Compound & Space group & Theory & Remark & Maximum zone-center phonon frequency (no LO-TO splitting) [cm⁻¹] \\
\hline
MgCdSe$_2$ & P$\bar{4}$m2 & PBEsol & without LO-TO splitting & 281 \\